DFT results

NaCl-type lanthanum antimonide was studied in MS2, where its unit-cell volume (Z = 4) equals 272.9 Å³.
Within r²SCAN, ScCu6Al6 (Immm) is found to have a unit-cell volume (Z = 2) of 359.8 Å³.
Within r²SCAN, Zr4PtGa (P4/mcc) is found to have a cell volume (Z = 2) of 244.9 Å³.
Zn2SeS (P3m1) was studied in PET-OMat-S (machine-learned potential), where its unit cell volume (8 atoms) equals 175.2 Å³.
Sc4Au3Ge (R-3m, #166) was studied in r²SCAN, where its volume of the unit cell (hexagonal axes) equals 464.2 Å³, its number of atoms in the cell equals 24 and its volume per atom equals 19.34 Å³.
Within MS0, LaPt2P (Cmmm, #65) is found to have a unit cell volume of 306.2 Å³, a number of atoms in the cell of 16 and a volume per atom of 19.14 Å³.
Within r2SCAN+rVV10, BaIrNiZn (R3m, #160) is found to have a unit cell volume (hexagonal axes, 12 atoms) of 257.7 Å³.
Within r2SCAN+rVV10, Sn2SiO4 (P2) is found to have a unit cell volume (Z = 11) of 1171 Å³.
Within HSE06, ZrNbPd2Ga2 (Pm) is found to have a volume of the conventional unit cell (6 atoms) of 96.95 Å³.
Within PET-OMAD-S (machine-learned potential), Sn2TiO4 (P42/mbc, #135) is found to have a unit cell volume (Z = 4) of 422.4 Å³.
Within HSE06+D3, Pb3CdI8 (P63mc) is found to have a cell volume V (Z = 2) of 932.4 Å³ and a volume per atom of 38.85 Å³.
Within PBEsol, layered hexagonal aluminum nitride is found to have a conventional cell volume of 39.08 Å³ and a number of formula units Z of 2.
Within PBE+SOC, wurtzite SiGe (P63mc, #186) is found to have a unit cell volume of 88.42 Å³, a number of formula units Z of 2 and a volume per atom of 22.10 Å³.
Within MACE-MPA-0 (machine-learned potential), Bi2SeO6 (Cmce) is found to have a volume of the conventional unit cell (36 atoms) of 478.5 Å³.
Ba3SrO4 (Amm2, #38) was studied in r²SCAN (remark: doubtful: two programs disagree under PBEsol), where its unit-cell volume equals 415.8 Å³ and its number of formula units Z equals 2.
Within PBE, Sm4V4Pd8C (P4/mmm, #123) is found to have a volume of the unit cell of 308.2 Å³ and a number of atoms in the cell of 17.
Within r²SCAN, Pd29Tl7 (Pmm2) is found to have a cell volume V of 583.2 Å³, a number of formula units Z of 1 and a volume per atom of 16.20 Å³.
Within SevenNet-l3i5 (machine-learned potential), zinc oxide (F-43m, #216) is found to have a cell volume (Z = 4) of 99.10 Å³.
PdFe (Pm-3m) was studied in optB86b-vdW (remark: not the ground state), where its unit cell volume equals 27.54 Å³ and its number of formula units Z equals 1.
MgCdZnSe3 (P3m1, #156) was studied in PET-OMAD-S (machine-learned potential), where its volume of the unit cell (Z = 1) equals 153.1 Å³.
Within EAM (force field), Pd8Al (I4/mmm) is found to have a unit cell volume of 268.5 Å³ and a number of atoms in the cell of 18.
Within PBEsol, Cu2FeTiSe4 (I-42m, #121) is found to have a unit cell volume of 336.1 Å³, a number of formula units Z of 2 and a volume per atom of 21.01 Å³.
tetragonal PTO (P4mm, #99) was studied in PBEsol, where its cell volume V equals 62.93 Å³, its number of atoms in the cell equals 5 and its volume per atom equals 12.59 Å³.
Within r²SCAN, scandium oxysulfide (P63/mmc, #194) is found to have a unit cell volume (10 atoms) of 135.2 Å³ and a volume per atom of 13.52 Å³.